1. rhombohedral Nb₂VFe₃ [R3̄m, No. 166]: r²SCAN logarithmic derivative of the magnetic moment with respect to volume 1.30, bulk modulus (K) 188 GPa
2. cubic MnCr₂Te₄ [Fd3̄m, No. 227]: r2SCAN+rVV10 logarithmic derivative of the magnetic moment with respect to volume 0.36, bulk modulus (K) 58.2 GPa
3. cubic TaFeRhGa [F4̄3m, No. 216]: r²SCAN logarithmic derivative of the magnetic moment with respect to volume 1.97, bulk modulus (K) 208 GPa
4. tetragonal Cr₃PtN [P4̄m2, No. 115]: r²SCAN logarithmic derivative of the magnetic moment with respect to volume 1.08, bulk modulus (K) 165 GPa